{"compound": "CsTiF4", "space_group": "P4/nmm", "method": "r2SCAN+U", "heat capacity C_v at 50 K [J/(mol K)]": 43.2, "heat capacity C_v at 100 K [J/(mol K)]": 79.2, "heat capacity C_v at 200 K [J/(mol K)]": 114.6, "heat capacity C_v at 298 K [J/(mol K)]": 130.2, "heat capacity C_v at 600 K [J/(mol K)]": 144.0, "heat capacity C_v at 1000 K [J/(mol K)]": 147.6}
{"compound": "cubic intermetallic Ta2WRu", "space_group": "Fm-3m", "method": "r2SCAN", "E_hull [meV atom⁻¹]": 0.0, "E_coh [eV per atom]": 7.87, "Fermi-level density of states [per eV per atom]": 0.25, "bare Sommerfeld coefficient [mJ/(mol K²)]": 2.32, "density [g/cm^3]": 16.56, "heat of formation with spin-orbit effects included [eV per atom]": -0.320}
{"compound": "monoclinic intermetallic CoPd2Ni5", "space_group": "C2/m", "method": "PBEsol+DMFT", "γ [mJ/(mol K²)]": 200.40}
{"compound": "orthorhombic intermetallic Ti2PtAl3", "space_group": "Cmmm", "method": "r2SCAN", "E_hull [meV atom⁻¹]": 41, "E_coh [eV per atom]": 5.02, "Fermi-level density of states [per eV per atom]": 0.34, "bare Sommerfeld coefficient [mJ/(mol K²)]": 4.80, "density [g/cm^3]": 6.69, "heat of formation with spin-orbit effects included [eV per atom]": -0.716}